First-principles data

Mg4Pd2Sn3 (C2/m)
functional: r²SCAN
avg. Bader vol. (Mg): 7.0 Å^3
avg. Bader vol. (Pd): 28.4 Å^3
avg. Bader vol. (Sn): 33.3 Å^3

CsNbO(SO₄)₂ (Pnma, no. 62)
functional: r²SCAN
avg. Bader vol. (Cs): 37.5 Å^3
avg. Bader vol. (Nb): 9.7 Å^3
avg. Bader vol. (S): 3.6 Å^3
avg. Bader vol. (O): 16.7 Å^3

NiPd₅Zn₆ (Cmmm, no. 65)
functional: r²SCAN
avg. Bader vol. (Ni): 12.7 Å^3
avg. Bader vol. (Pd): 16.5 Å^3
avg. Bader vol. (Zn): 11.2 Å^3

Ti3V4Mo2 (C2/m)
functional: r²SCAN
avg. Bader vol. (Ti): 11.8 Å^3
avg. Bader vol. (V): 14.5 Å^3
avg. Bader vol. (Mo): 21.3 Å^3

HfVGa (I4/mmm, no. 139)
functional: r²SCAN
avg. Bader vol. (Hf): 16.1 Å^3
avg. Bader vol. (V): 13.7 Å^3
avg. Bader vol. (Ga): 21.4 Å^3

Ba₂GeS₄ (Pnma, no. 62)
functional: r2SCAN+rVV10
avg. Bader vol. (Ba): 27.0 Å^3
avg. Bader vol. (Ge): 12.1 Å^3
avg. Bader vol. (S): 30.5 Å^3

CaMg₂Cu₄ (I4/mmm, no. 139)
functional: r²SCAN
avg. Bader vol. (Ca): 13.7 Å^3
avg. Bader vol. (Mg): 6.5 Å^3
avg. Bader vol. (Cu): 22.8 Å^3

C₂H₄CdN₈O₂ (P-1, no. 2)
functional: r2SCAN+rVV10
avg. Bader vol. (Cd): 15.4 Å^3
avg. Bader vol. (C): 6.2 Å^3
avg. Bader vol. (O): 17.5 Å^3
avg. Bader vol. (N): 12.5 Å^3
avg. Bader vol. (H): 1.8 Å^3

Tm₂Cu(SO₄)₂(TeO₃)₂ (P-1, no. 2)
functional: r2SCAN+U
avg. Bader vol. (Tm): 12.1 Å^3
avg. Bader vol. (Cu): 8.8 Å^3
avg. Bader vol. (Te): 17.7 Å^3
avg. Bader vol. (S): 3.5 Å^3
avg. Bader vol. (O): 14.1 Å^3

C₁₀H₁₂IN₃O₆S (P2₁/m, no. 11)
functional: r2SCAN+rVV10
avg. Bader vol. (C): 9.5 Å^3
avg. Bader vol. (H): 3.2 Å^3
avg. Bader vol. (O): 16.8 Å^3
avg. Bader vol. (N): 15.4 Å^3
avg. Bader vol. (S): 4.9 Å^3
avg. Bader vol. (I): 42.6 Å^3

ScPt6Zn5 (Cmmm)
functional: r²SCAN
avg. Bader vol. (Sc): 9.1 Å^3
avg. Bader vol. (Pt): 19.0 Å^3
avg. Bader vol. (Zn): 10.5 Å^3

BiCuPdSe₃ (P2₁2₁2₁, no. 19)
functional: r²SCAN
avg. Bader vol. (Bi): 26.1 Å^3
avg. Bader vol. (Cu): 14.6 Å^3
avg. Bader vol. (Pd): 19.6 Å^3
avg. Bader vol. (Se): 26.1 Å^3

Ta₂Nb₃O₁₂ (Pbcn, no. 60)
functional: r²SCAN
avg. Bader vol. (Ta): 9.3 Å^3
avg. Bader vol. (Nb): 12.4 Å^3
avg. Bader vol. (O): 18.4 Å^3

Rb₂NaCrF₆ (Fm-3m, no. 225)
functional: r2SCAN+U
avg. Bader vol. (Rb): 23.2 Å^3
avg. Bader vol. (Na): 7.8 Å^3
avg. Bader vol. (Cr): 7.4 Å^3
avg. Bader vol. (F): 14.4 Å^3

YScAgIn (F-43m, no. 216)
functional: r²SCAN
avg. Bader vol. (Y): 16.9 Å^3
avg. Bader vol. (Sc): 13.6 Å^3
avg. Bader vol. (Ag): 28.9 Å^3
avg. Bader vol. (In): 34.1 Å^3

MnWO₄ (P2₁/c, no. 14)
functional: r2SCAN+U
avg. Bader vol. (Mn): 10.0 Å^3
avg. Bader vol. (W): 8.6 Å^3
avg. Bader vol. (O): 12.8 Å^3

CuInGa₂ (Cmcm, no. 63)
functional: r²SCAN
avg. Bader vol. (Cu): 14.8 Å^3
avg. Bader vol. (In): 20.4 Å^3
avg. Bader vol. (Ga): 17.5 Å^3

VAgAl₂ (P4/mmm, no. 123)
functional: r²SCAN
avg. Bader vol. (V): 13.3 Å^3
avg. Bader vol. (Ag): 19.4 Å^3
avg. Bader vol. (Al): 14.1 Å^3

Ta₄ZnGe (P4/mcc, no. 124)
functional: r²SCAN
avg. Bader vol. (Ta): 16.9 Å^3
avg. Bader vol. (Zn): 14.9 Å^3
avg. Bader vol. (Ge): 17.2 Å^3

Ti4VRu5 (P4/mmm)
functional: r²SCAN
avg. Bader vol. (Ti): 9.0 Å^3
avg. Bader vol. (V): 9.7 Å^3
avg. Bader vol. (Ru): 19.2 Å^3

In₃Sn (C2/m, no. 12)
functional: r²SCAN
avg. Bader vol. (In): 26.0 Å^3
avg. Bader vol. (Sn): 28.4 Å^3

La₄Cu₂In₅ (P2/m, no. 10)
functional: r²SCAN
avg. Bader vol. (La): 24.7 Å^3
avg. Bader vol. (Cu): 21.4 Å^3
avg. Bader vol. (In): 31.5 Å^3

Sr₃SeO₆ (P2₁/c, no. 14)
functional: r²SCAN
avg. Bader vol. (Sr): 16.3 Å^3
avg. Bader vol. (Se): 6.3 Å^3
avg. Bader vol. (O): 13.8 Å^3

Zr2SnN (R-3m)
functional: r²SCAN
avg. Bader vol. (Zr): 14.6 Å^3
avg. Bader vol. (Sn): 27.9 Å^3
avg. Bader vol. (N): 12.7 Å^3

LuCl3 (C2/m)
functional: r2SCAN+rVV10
avg. Bader vol. (Lu): 13.2 Å^3
avg. Bader vol. (Cl): 32.7 Å^3

Ba2FeCmO6 (Fm-3m)
functional: r2SCAN+U
avg. Bader vol. (Ba): 22.1 Å^3
avg. Bader vol. (Fe): 7.1 Å^3
average Bader volume of Cm: 14.4 Å^3
avg. Bader vol. (O): 13.0 Å^3

ZnNiP2O7 (P-1)
functional: r2SCAN+U
avg. Bader vol. (Zn): 10.1 Å^3
avg. Bader vol. (Ni): 8.9 Å^3
avg. Bader vol. (P): 2.8 Å^3
avg. Bader vol. (O): 13.2 Å^3

τ-Ti₃Co₂₀B₆
functional: r²SCAN
avg. Bader vol. (Ti): 9.0 Å^3
avg. Bader vol. (Co): 10.7 Å^3
avg. Bader vol. (B): 7.6 Å^3

Ba₂ScTiS₆ (R-3m, no. 166)
functional: r²SCAN
avg. Bader vol. (Ba): 27.0 Å^3
avg. Bader vol. (Sc): 9.5 Å^3
avg. Bader vol. (Ti): 8.6 Å^3
avg. Bader vol. (S): 27.9 Å^3

Hf5Sn3Ge (P63/mcm)
functional: r²SCAN
avg. Bader vol. (Hf): 16.4 Å^3
avg. Bader vol. (Sn): 27.6 Å^3
avg. Bader vol. (Ge): 21.2 Å^3

PdSe (P4₂/mbc, no. 135)
functional: r²SCAN
avg. Bader vol. (Pd): 19.1 Å^3
avg. Bader vol. (Se): 21.0 Å^3

C₁₈H₁₂Fe₂O₇S (P-1, no. 2)
functional: r2SCAN+rVV10
avg. Bader vol. (Fe): 9.1 Å^3
avg. Bader vol. (H): 6.4 Å^3
avg. Bader vol. (C): 9.7 Å^3
avg. Bader vol. (O): 18.2 Å^3
avg. Bader vol. (S): 21.9 Å^3